Computed values

We ran DFT-PBEsol on ZnGa5 in Cmmm and found that its cell volume (12 atoms) is 205.0 Å³.
When Sr2TiSnO6 in Pmm2 is calculated with rigid-ion Morse (force field) (remark: doubtful), the cell volume (Z = 1) is 127.8 Å³.
We ran DFT (LDA) on AlB2-type tungsten diboride and found that its cell volume is 25.47 Å³ and its number of atoms in the cell is 3.
When Al2AsP in P-4m2 is calculated with PBE+D3(BJ), the cell volume is 85.83 Å³, the number of atoms in the cell is 4 and the volume per atom is 21.46 Å³.
We ran RPBE on Pt3Ni3Sn2 in P-4m2 and found that its cell volume (8 atoms) is 122.8 Å³ and its volume per atom is 15.35 Å³.
We ran r2SCAN+rVV10 on UO3 (uranyl oxide) in P6_3/mmc and found that its cell volume is 123.4 Å³ and its number of formula units Z is 2.
When spinel magnesium gallium oxide is calculated with MACE-MPA-0+D3(BJ) (machine-learned potential), the cell volume is 590.1 Å³ and the number of atoms in the cell is 56.
When Sr2YAgSe4 in C2/m is calculated with DFT (r2SCAN), the cell volume is 437.8 Å³ and the number of formula units Z is 2.
We ran MACE-MPA-0 (machine-learned potential) on MoSb2 in Pnnm and found that its cell volume (6 atoms) is 142.4 Å³ and its volume per atom is 23.74 Å³.
When Rb2LiAgThO4 in Cm is calculated with hybrid DFT (HSE06), the cell volume (Z = 2) is 322.0 Å³ and the volume per atom is 17.89 Å³.
When MgAg2SnTe4 in I-4 is calculated with rev-vdW-DF2, the cell volume (Z = 2) is 537.7 Å³.
We ran DFT (LDA) on Hg5Se2Te3 in I-4m2 and found that its cell volume is 642.1 Å³ and its number of formula units Z is 2.
We ran DFT (r2SCAN) on SnSeS in Imma and found that its cell volume is 610.7 Å³ and its number of formula units Z is 8.
When Ta3Cr2Mn in Cmmm is calculated with DFT (r2SCAN), the cell volume (12 atoms) is 173.6 Å³.
We ran r2SCAN+D3(BJ) on ZrCl2Br2 in P2/c and found that its cell volume is 303.7 Å³, its number of atoms in the cell is 10 and its volume per atom is 30.37 Å³.
When YbMgGe in Pnma is calculated with DFT (r2SCAN), the cell volume is 267.5 Å³ and the number of atoms in the cell is 12.